Mn(IO3)F in #62 by DFT (r2SCAN) → volumetric mass density 4.43 g/cm^3, E_compound − E_competing phases 158 meV per atom, crystal binding energy relative to isolated atoms 3.56 eV per atom
Tl2SrTa2O7 in #139 by r2SCAN+rVV10 → formation energy from the elements -2.70 eV per atom
ThNBr in #129 by vdW-DF-cx → magnetic moment per atom 0.00 μB per atom
PbICl in P-62m by r2SCAN+rVV10 (remark: without LO-TO splitting) → top zone-centre optical mode 194 1/cm
BaLaV2O6 in #123, double counting: following, kelvin: 600 by PBEsol+DMFT at 600 K, paramagnetic → paramagnetic DMFT band gap 0.0 eV, m*/m_band (DMFT) 2.5, Sommerfeld constant per formula unit calculated within DMFT 34.2 mJ/(mol K²), DMFT long-time local moment along one axis in the paramagnetic state, maximum over sites 1.0 Bohr magnetons, largest equal-time local moment ⟨m_z²⟩^(1/2) from dynamical mean-field theory (DMFT) 1.77 Bohr magnetons
NbSiC in #129 by DFT (r2SCAN) → formation energy from the elements -0.11 eV per atom
K2Li4O3 in #139 by DFT (r2SCAN) → formation energy from the elements -1.68 eV per atom
FePS4 in P21/m by r2SCAN+rVV10 → magnetic moment per atom 0.50 μB per atom